Simulation summary

With HSE12+SOC, we obtain for Ti2NiSi2 (P4/mbm) a unit cell volume of 135.2 Å³, a number of formula units Z of 2 and a volume per atom of 13.52 Å³.
With r2SCAN meta-GGA, we obtain for ScHfNi2Sn2 (P3m1) a unit cell volume of 109.0 Å³ and a number of formula units Z of 1.
With PBE+U, we obtain for Rb3CrGe2O7 (P6_3/mmc) a unit cell volume (26 atoms) of 416.0 Å³.
Calculations on TiTaGe (titanium tantalum germanide) (Pmmn) with PET-OMAD-S (machine-learned potential) yield a unit cell volume of 99.91 Å³ and a number of atoms in the cell of 6.
With DFT (PBEsol), we obtain for Ag2Sb (silver antimonide) (Fm-3m) a unit cell volume of 268.5 Å³, a number of formula units Z of 4 and a volume per atom of 22.37 Å³.
With r2SCAN+U+rVV10, we obtain for CuMoO3 (copper molybdenum oxide) (R-3m) a unit cell volume (hexagonal axes, Z = 18) of 1399 Å³.
With r2SCAN meta-GGA, we obtain for h-tungstic oxide (P6/mmm) a unit cell volume of 179.2 Å³ and a number of atoms in the cell of 12.
With EAM (force field), we obtain for Fe3Pt2Pd5 intermetallic (P4/mmm) a unit cell volume of 138.4 Å³, a number of formula units Z of 1 and a volume per atom of 13.84 Å³.
With HISS, we obtain for PtCu3Al4 (Im-3m) a unit cell volume (16 atoms) of 214.2 Å³.
With DFT (PBEsol), we obtain for niobium(IV) carbide (P-6m2) a unit cell volume of 22.69 Å³ and a number of atoms in the cell of 2.
With r2SCAN+D3(BJ), we obtain for AlS (P63/mmc) a unit cell volume (8 atoms) of 173.2 Å³ and a volume per atom of 21.65 Å³.
Calculations on La2FeAlO6 (lanthanum iron aluminum oxide) (R-3) with r2SCAN+U yield a unit cell volume (hexagonal axes) of 347.1 Å³, a number of atoms in the cell of 30 and a volume per atom of 11.57 Å³.
With r2SCAN meta-GGA, we obtain for GaAl2InPAs3 (Pm) a unit cell volume of 187.8 Å³ and a number of formula units Z of 1.
Calculations on YZrTiN3 (P3m1) with DFT (PBEsol) yield a unit cell volume of 69.72 Å³ and a number of atoms in the cell of 6.
Calculations on KAuO (I4/mmm) with r2SCAN+rVV10 yield a unit cell volume of 505.2 Å³ and a number of atoms in the cell of 24.
Calculations on Rh5Cd intermetallic (P4/mmm) with HSEsol yield a unit cell volume of 84.07 Å³, a number of atoms in the cell of 6 and a volume per atom of 14.01 Å³.
With CHGNet 0.3.0 (machine-learned potential), we obtain for potassium hydride (Fm-3m) a unit cell volume (8 atoms) of 191.0 Å³.
With r2SCAN meta-GGA, we obtain for Pr2CoCrO6 (P21/c) a unit cell volume (20 atoms) of 225.8 Å³.
Calculations on CoHfSnO6 (cobalt hafnium tin oxide) (P-1) with r2SCAN+U+rVV10 yield a unit cell volume of 410.4 Å³ and a number of atoms in the cell of 36.
Calculations on CaLaAu2 (Fm-3m) with r2SCAN meta-GGA yield a unit cell volume of 403.6 Å³ and a number of formula units Z of 4.
Calculations on SnZnS2 (tin zinc sulfide) (P6_3mc) with rVV10 yield a unit cell volume (8 atoms) of 194.6 Å³.
Calculations on Sm3PbC (samarium lead carbide) (Pm-3m) with r2SCAN meta-GGA yield a unit cell volume of 127.8 Å³ and a number of formula units Z of 1.
Calculations on TaMo3N4 (P-3m1) with DFT (PBE) yield a unit cell volume (Z = 1) of 82.38 Å³ and a volume per atom of 10.30 Å³.
Calculations on Pr2Mn3Sb4S12 (Cm) with DFT (PBE) yield a unit cell volume of 942.1 Å³ and a number of atoms in the cell of 42.